Computed values

With r²SCAN+U, we obtain for W2Y5O12 (space group C2/m) an energy above the convex hull of 26 meV/atom and a mass density of 6.63 g/cm^3.

With r2SCAN meta-GGA, we obtain for Li4GdOsO6 (space group C2) an energy above the convex hull of 40 meV/atom, an E_coh of 5.15 eV/atom, a mass density of 6.19 g/cm^3 and an E_form (SOC) of -2.189 eV/atom.